Computed values

crystal; method; vertical distance across the interface [Å]
Ir (111) on top of rhombohedral perovskite-type LaAlO3 (10−14); r²SCAN+rVV10; 2.02
Sn(100) on TiO2-ended BaTiO3(001) (cubic perovskite structure); r²SCAN+rVV10; 2.34
Pt3Sn (111) on top of Ti-terminated 211 MAX-type Ti2AlN (0001); r²SCAN+rVV10; 2.24
Rh (111) on top of lithiophosphate-type Li3PO4 (110); r²SCAN+rVV10; 2.21
Pd (001) on top of B-type pentoxide-type Nb2O5 (100); r²SCAN+rVV10; 1.75
Cr (110) on top of Sr-terminated orthorhombic perovskite-type SrHfO3 (101); r²SCAN+rVV10; 2.57
RuAl (110) on top of Sr-terminated orthorhombic perovskite-type SrZrO3 (101); r²SCAN+rVV10; 2.53
Ni (001) on top of TiO2-terminated cubic perovskite-type BaTiO3 (001); r²SCAN+rVV10; 1.68